DFT results

## Tl2ReTcS4 (P1), temperature: 300
self-consistent phonons (a learned potential corrected by r²SCAN+rVV10, on DFT's structure as the potential relaxed it when warm) results
F_vib(300 K, SCPH, r2SCAN-corrected MLIP): -23.2 meV per atom
lattice vibrational entropy at T = 300 K (SCPH, ML force field corrected to r2SCAN): 280.0 J/(mol K)
dynamical stabilization temperature (SCPH, r2SCAN-corrected potential): 0.0 K
anharmonicity score at 300 K for classical nuclei from SCPH with an r²SCAN-corrected ML potential: 0.17

## Y5Ir4Cu (P4/mmm)
r2SCAN results
hull distance: 30 meV per atom
cohesive energy (E_coh): 6.05 eV atom⁻¹
Fermi-level density of states: 0.34 per eV per atom
unenhanced Sommerfeld coefficient γ: 7.9 mJ/(mol K²)
volumetric mass density: 10.51 g/cc
ΔEf with SOC: -0.731 eV atom⁻¹

## Ta4Co3Ir3Al6 (Fmm2)
PBEsol+DMFT results
linear specific heat coefficient γ: 49.50 mJ/(mol K²)

## BaCa2Ag2 (Cmc21)
r2SCAN results
hull distance: 56 meV per atom
cohesive energy (E_coh): 2.59 eV atom⁻¹
Fermi-level density of states: 0.75 per eV per atom
unenhanced Sommerfeld coefficient γ: 8.80 mJ/(mol K²)
volumetric mass density: 4.26 g/cc

## Yb3Cu6Sn5 (Immm)
r2SCAN results
hull distance: 2 meV per atom
cohesive energy (E_coh): 3.63 eV atom⁻¹
Fermi-level density of states: 0.66 per eV per atom
unenhanced Sommerfeld coefficient γ: 21.7 mJ/(mol K²)
volumetric mass density: 9.16 g/cc
ΔEf with SOC: -0.371 eV atom⁻¹

## Sr2AuAs (Fm-3m)
r²SCAN+rVV10 results
vibrational entropy S_vib at T = 50 K: 37.6 J/(mol K)
vibrational entropy S_vib at T = 100 K: 87.6 J/(mol K)
vibrational entropy S_vib at T = 200 K: 150.8 J/(mol K)
vibrational entropy S_vib at T = 298 K: 189.6 J/(mol K)
vibrational entropy S_vib at T = 600 K: 258.8 J/(mol K)
vibrational entropy S_vib at T = 1000 K: 309.6 J/(mol K)

## Mn2Ga3 (P-3m1)
r2SCAN results
hull distance: 53 meV per atom
cohesive energy (E_coh): 3.15 eV atom⁻¹
Fermi-level density of states: 0.34 per eV per atom
unenhanced Sommerfeld coefficient γ: 4.05 mJ/(mol K²)
volumetric mass density: 6.63 g/cc

## GdRuGe2 (P21/m)
PBEsol+DMFT results
linear specific heat coefficient γ: 3.644 mJ/(mol K²)